We ran r²SCAN with HSE06 band edges on interstitial H in scheelite-type SrMoO4 (I41/a) and found that its (+/0) level relative to the valence band maximum is 3.90 eV, its (+/0) level's depth below the conduction band minimum is 1.34 eV, its (0/−) level relative to the valence band maximum is 4.61 eV and its (0/−) level's depth below the conduction band minimum is 0.64 eV. We ran PBE0 on Hf on In's site next to Li on Zn's site in InGaZnO4 (P2/m) (an ordered alloy) and found that its (2+/+) level relative to the valence band maximum is 0.43 eV and its (+/0) level relative to the valence band maximum is 0.61 eV. We ran r²SCAN+rVV10 with HSE06 band edges on the point defect N(Se) in W₃Te₂Se₄ (No. 187) (site 2g at 0 0 0.41) and found that its (0/−) level relative to the valence band maximum is 0.20 eV and its (0/−) level's depth below the conduction band minimum is 0.89 eV. We ran HSE on the point defect Cl(O) in RbBe₂P₃O₁₀ (No. 15) (site 8f at 0.17 0.07 0.86) and found that its (+/−) level relative to the valence band maximum is 4.79 eV and its (+/−) level's depth below the conduction band minimum is 2.81 eV. We ran r²SCAN with HSE06 band edges on Si on P's site in Cu4SnP10 (R3m) (site 9b at 0.17 0.83 0.33) and found that its (0/−) level relative to the valence band maximum is 0.02 eV and its (0/−) level's depth below the conduction band minimum is 1.02 eV. When the point defect C(As) in Al₂AsP (No. 115) is calculated with r²SCAN with HSE06 band edges, the (0/−) level relative to the valence band maximum is 0.07 eV and the (0/−) level's depth below the conduction band minimum is 1.85 eV. When Si on In's site next to interstitial O in bixbyite In2O3 (Ia-3) is calculated with r²SCAN, the (3+/2+) level relative to the valence band maximum is -0.64 eV, the (2+/+) level relative to the valence band maximum is 0.01 eV and the (+/−) level relative to the valence band maximum is 1.46 eV. When the point defect v(Li) in Li₂CN₂ (No. 139) is calculated with r²SCAN with HSE06 band edges (remark: further charges may be stable), the (0/−) level relative to the valence band maximum is 1.42 eV and the (0/−) level's depth below the conduction band minimum is 3.47 eV. We ran HSE on the point defect N(O) in MgCdO₂ (No. 160) (site 3a at 0 0 0.89) and found that its (+/0) level relative to the valence band maximum is 0.75 eV, its (+/0) level's depth below the conduction band minimum is 1.42 eV, its (0/−) level relative to the valence band maximum is 1.95 eV and its (0/−) level's depth below the conduction band minimum is 0.22 eV. We ran DD-RSH-CAM on the point defect Cr(Bi) in BiI₃ (No. 162) and found that its (0/−) level relative to the valence band maximum is 1.42 eV, its (0/−) level's depth below the conduction band minimum is 1.86 eV, its (−/2−) level relative to the valence band maximum is 2.87 eV and its (−/2−) level's depth below the conduction band minimum is 0.41 eV. We ran r²SCAN with HSE06 band edges on the point defect N(Te) in Cu₂In₂TeS₃ (No. 5) and found that its (0/−) level relative to the valence band maximum is 0.04 eV and its (0/−) level's depth below the conduction band minimum is 1.00 eV. We ran r²SCAN+rVV10 with HSE06 band edges on Si vacancy in Ag2CdSiSe3S (Cm) and found that its (2+/+) level relative to the valence band maximum is 0.46 eV, its (2+/+) level's depth below the conduction band minimum is 1.06 eV, its (−/2−) level relative to the valence band maximum is 1.08 eV and its (−/2−) level's depth below the conduction band minimum is 0.44 eV.